Compound  Symmetry  Method  Mean phonon frequency (Rb) [cm-1]  Mean phonon frequency (Li) [cm-1]  Mean phonon frequency (S) [cm-1]
tetragonal RbLiS  #129  r2SCAN  80  312  178